Calculated properties

Q: What does DFT-r2SCAN give for A15 Zr3Sn [Pm-3n]?
A: The volume of the conventional unit cell is 179.1 Å³ and the number of formula units Z is 2.

Q: What does DFT (LDA) give for rhombohedral InSe?
A: The volume of the conventional unit cell (hexagonal axes, 12 atoms) is 338.5 Å³ and the volume per atom is 28.21 Å³.

Q: What does TM give for Be₃Cd₃Se₄Te₂ [P3m1]?
A: The volume of the conventional unit cell is 288.7 Å³ and the number of atoms in the cell is 12.

Task: estimate the PET-OMat-S (machine-learned potential) result for LiCu2Ge [Fm-3m].
Answer: volume of the conventional unit cell 204.5 Å³ and number of atoms in the cell 16